DFT results

r2SCAN meta-GGA gives an Al vacancy neighboring substitutional Si on the Al site in θ-aluminum oxide (C2/m) (remark: the host may rearrange around Si_Al–v_Al(+1)) a pair binding energy for Si(Al)• + V(Al)× → (Si(Al)–V(Al))• (energy released on pairing) of -0.16 eV.
HSE06 hybrid DFT gives Mg on Si's site next to a vacancy of Si in 4H-SiC (P63mc) (remark: Mg_Si–v_Si(-4) may not be converged; Mg_Si–v_Si can rearrange into a lower defect; v_Si(-4) may not be converged; v_Si can rearrange into a lower defect) a pair binding energy for EF at the CBM (energy released on pairing) of -2.09 eV.
r2SCAN meta-GGA gives Lu on Hf's site next to Si on Hf's site in monoclinic HfO2 (P21/c) (remark: some electrons of Lu_Hf–Si_Hf(-2) may be the host's own) a pair binding energy for Lu(Hf)′ + Si(Hf)′ → (Lu(Hf)–Si(Hf))′′ (energy released on pairing) of 0.09 eV.
HSE06 hybrid DFT gives a H interstitial neighboring substitutional Zn on the Ga site in GaN (gallium nitride) a pair binding energy for EF at the VBM (energy released on pairing) of 0.96 eV, a pair binding energy for EF at midgap (energy released on pairing) of 1.30 eV, a pair binding energy for EF at the CBM (energy released on pairing) of 0.57 eV and a pair binding energy for neutral defects (energy released on pairing) of 4.16 eV.